r2SCAN meta-GGA predicts that ScMo₂Al in #99 has a real dielectric function ε1(633 nm) of 8.4 and an Im(ε) at 633 nm of 33. r2SCAN+rVV10 predicts that the MoSeTe/Bi₂Se₃ vdW heterojunction (remark: unreliable, as it has next to no gap) has a binding energy per unit area of 15.54 meV/Å², an interlayer spacing of 3.622 Å and an interface dipole potential step of -0.179 eV. MACE-MPA-0 (machine-learned potential) gives Mo₃RuCN in #44 a ΔHf of -0.08 eV/atom. r2SCAN meta-GGA predicts that K₂SO₃ (potassium sulfite) in #164 has a B/G of 2.85, a P-wave velocity VP of 4.46 km/s, a transverse sound velocity of 2.18 km/s, a mean acoustic wave velocity of 2.45 km/s, a T_Debye of 280 K and a minimum lattice thermal conductivity κ_min of 0.72 W/(m K). HSE06 hybrid DFT predicts that interstitial H in K8At5Br3 in R-3m (remark: further charges may be stable) has a (+/-) defect level above the top of the valence band of 2.23 eV and a (+/-) defect level below the bottom of the conduction band of 1.79 eV. r2SCAN meta-GGA gives Rh2HfIn in Fm-3m a log-log slope of magnetic moment versus volume of 6.10 and a bulk modulus of 188 GPa. r2SCAN+U and HSE06 gives CaCr(CO3)2 in P-1 an optical dielectric constant of 2.86, a lattice contribution to the static dielectric constant of 9.40, a n of 1.69, a birefringence magnitude of 0.211, a sub-bandgap reflectance of 0.066 and a high-frequency polarizability α∞ of 10.3 Å³ per formula unit. r2SCAN meta-GGA gives LaCrFeC2 in I-4m2 a bare plasma frequency ωpl of 3.34 eV, a square root of the mean-square Fermi velocity of 3.55 ×10⁵ m/s, a bulk resistivity × electron mean free path of 16.6 ×10⁻¹⁶ Ω m², a lowest plasma frequency ωp of 3.08 eV, a largest intraband plasma frequency of 3.46 eV and a resistivity scaling figure of merit ρλ for the best axis of 16.1 ×10⁻¹⁶ Ω m². r2SCAN meta-GGA predicts that SrCu₄AsP₂ in #123 has a number of electrons in occupied 3d states per Cu atom of 9.7, a centroid of the occupied Cu 3d PDOS (EF = 0) of -3.27 eV, a number of electrons in occupied 4s states per As atom of 1.7, a centroid of the occupied As 4s PDOS (EF = 0) of -11.86 eV, a number of electrons in occupied 4p states per As atom of 4.4 and a centroid of the occupied As 4p PDOS (EF = 0) of -4.01 eV. r2SCAN meta-GGA predicts that KPb₂NpO₆ in #12 has a Vzz(K) of -3.54 ×10²¹ V/m², a K-site field-gradient asymmetry parameter of 0.38, an unsigned quadrupole coupling constant (QCC) of K of 5.16 MHz, a K NQR frequency ν_NQR (highest line) of 2.64 MHz, a Vzz(Pb) of 15.5 ×10²¹ V/m² and a Pb-site field-gradient asymmetry parameter of 0.95. GGA-PBEsol predicts that Fe3Ge in Pm-3m has a magnetic moment per atom of 1.57 μ_B/atom. In experiments on it, the saturation moment per atom is 1.65 μB (cubic). r2SCAN+rVV10 predicts that NaCeTeSe in #160 has an energy above the convex hull of 11 meV atom⁻¹, a cohesive energy (E_coh) of 4.42 eV/atom, a ρ of 5.06 g/cm3 and a DFT+SOC formation energy of -1.742 eV/atom. Boltzmann equation in PET-MAD, on a structure that the potential relaxed and DFT didn't gives LiBeAlV₂O₈ in #143 (temperature: 300) an off-diagonal fraction κOD/κL at 300 K (phonon Boltzmann transport, MLFF) of 3.49 %, a proportion of heat-carrying phonon scattering due to 4-phonon interactions at 300 K (Peierls-Boltzmann equation, machine-learning force field) of 4.9 %, a phonon mean free path at 50% cumulative lattice thermal conductivity at 300 K (BTE, machine-learning potential) of 38.6 nm, a 300 K lattice thermal conductivity (LTC) along a from the Peierls–Boltzmann equation using a machine-learned potential of 9.80 W/(m K), a κph,b (300 K, MLIP + BTE) of 9.80 W/(m K) and a c-axis lattice thermal conductivity at 300 K from the Boltzmann transport equation with a machine-learned potential of 8.18 W/(m K). r2SCAN meta-GGA gives Rb₂PbO₃ in #36 an electron Fröhlich coupling constant of 2.56, an electron polaron binding energy of 99 meV, an electron polaron mass of 0.82 m₀, a hole Fröhlich parameter αh of 10.5 and an average longitudinal optical (LO) phonon energy of 38 meV. r2SCAN meta-GGA predicts that CaPd2Sn2 in I4/mmm (remark: doubtful: it includes the strain energy of another functional's geometry) has a ΔHf of -0.66 eV/atom. r2SCAN meta-GGA predicts that BaSr₂ZnO₄ in #63 has a number of electrons in occupied 5p states per Ba atom of 5.9, an occupied Ba 5p band center relative to the valence band maximum of -11.19 eV, a number of electrons in occupied 3d states per Zn atom of 9.9, an occupied Zn 3d band center relative to the valence band maximum of -5.00 eV, a number of electrons in occupied 2p states per O atom of 5.4 and an occupied O 2p band center relative to the valence band maximum of -1.09 eV.